Simulation summary

At the r²SCAN level, orthorhombic ytterbium orthoaluminate (300 K) shows a phonon frequency at 50% of cumulative κ_lat (grain size 100 nm) of 84 cm^-1 and a phonon frequency at 90% of cumulative κ_lat (grain size 100 nm) of 412 cm^-1.
At the r²SCAN level, NiRu3As4 in Pm shows a bulk modulus K of 176 GPa.
At the r²SCAN level, monoclinic V₂KRbO₆ in #15 shows a size of the K NMR quadrupolar coupling C_Q of 1.60 MHz, a maximum potassium nuclear quadrupole resonance (NQR) frequency of 0.897 MHz, an EFG V_zz (V) of -4.24 ×10²¹ V/m², an EFG asymmetry parameter η at the V site of 0.81, a size of the V NMR quadrupolar coupling C_Q of 5.33 MHz and a maximum vanadium nuclear quadrupole resonance (NQR) frequency of 1.06 MHz.
According to r²SCAN, monoclinic GaAlIn₄P₂As₄ in #8 has a volume per atom of 25.7 Å³/atom.
According to r2SCAN+U, monoclinic Cr₄Cu₂CaBa₄F₂₈ in #5 has a first-neighbor distance r(Cr–F) of 1.77 Å, a first-neighbor distance r(Cu–F) of 1.82 Å, a first-neighbor distance r(Ca–F) of 2.27 Å and a first-neighbor distance r(Ba–F) of 2.64 Å.
According to r²SCAN, tetragonal In₂CuAgS₄ in #82 has an electron DOS effective mass of 0.10 mₑ, an electron effective density of states (Nc) at 300 K of 8.2e+17 cm⁻³, a CB1–CB2 separation of 2.12 eV, a hole mass of 1.0 mₑ, a m_dh* of 1.3 mₑ and a valence band effective density of states N_v at 300 K of 3.7e+19 cm⁻³.
At the LDA level, orthorhombic Nb₂TaB₄ in #71 shows an electronic density of states near the Fermi level (within about 0.4 eV) of 0.298 states/eV per atom.
At the r²SCAN level, the (001) tetragonal W₂V surface in #139 (film thickness 9.2 Å) shows an E_surf of 4.55 J m⁻².